When O5Ra4Sr (R-3m, no. 166) is calculated with HSE06, the magnetic moment per formula unit is 0.00 μB.
We ran r2SCAN+rVV10 on Cl2InTl (P2_1/m, no. 11) and found that its magnetic moment per formula unit is 0.00 μB.
When HfS3Zn (Pnma, no. 62) is calculated with r²SCAN, the magnetic moment per formula unit is 0.00 μB.
We ran r²SCAN on AlLaPt (P4/nmm, no. 129) and found that its magnetic moment per formula unit is 0.00 μB.
We ran r²SCAN on Mg2Rh3Zn (Cmmm, no. 65) and found that its magnetic moment per formula unit is 0.00 μB.
When Ge2Sc3Se3 (I4/mmm, no. 139) is calculated with GGA-PBEsol, the magnetic moment per formula unit is 0.00 μB.
We ran r²SCAN on Y4NiCu3Si4 (Pm) and found that its magnetic moment per formula unit is 0.00 μB.
We ran HSE06 on Gd2AgPtAl8Ge4 (C2/m) (remark: another spin order may be lower) and found that its magnetic moment per formula unit is 14.23 μB.